tellurium in No. 152, shear strain of +3% between the [0001] and [1-100] directions | DFT-LDA | calculated band gap 0.32 eV [experiment: unstrained Te (P3121): band gap 0.33 eV (0 K)]
HfZr5 in P-62m | r2SCAN meta-GGA | electrons outside the atoms per formula unit 0.08
NiAu5In2 in Pmm2 | MACE-MPA-0 (machine-learned potential) | lowest optical phonon at the zone centre (negative if imaginary) 35.87 cm⁻¹
GaNbS2 in P-6m2 | r2SCAN meta-GGA | states at the Fermi level 0.33 per eV per atom
C13H14Br2Ti in No. 15 | r2SCAN+rVV10 | elastic constant (C11) 18.4 GPa | elastic constant (C12) 9.0 GPa | elastic constant (C13) 7.0 GPa | elastic constant (C22) 15.2 GPa | elastic constant (C23) 10.3 GPa | elastic constant (C33) 21.2 GPa
AgPd in No. 227 | DFT (PBEsol) | electron-phonon coupling constant λ 0.109 | electrons' mean free path at 300 K 28.78 nm
rhombohedral NiBr2(0001)/rhombohedral SbI3(0001) | r2SCAN+rVV10 | work of separation 0.191 J/m² | shortest distance across 3.77 Å | interface dipole -0.0470 eV
La2MgO12Sr2Ti3 in No. 1 | r2SCAN meta-GGA | largest longitudinal e 4.86 C/m² | largest longitudinal d 25.3 pC/N | largest shear d 39.2 pC/N | size of hydrostatic d 19.2 pC/N | largest longitudinal g 27.0 mV m/N | largest thickness coupling k2 11.0 %